## Ga₄Mn₅Zn [P4/mmm], +0.8% biaxial strain in the (001) plane
GGA-PBEsol results
out-of-plane strain ε_⊥ for the (001) orientation: -1.062 %

## ScInN2 [P4/nmm], -1.5% biaxial strain in the (001) plane
r²SCAN results
out-of-plane strain ε_⊥ for the (001) orientation: 1.289 %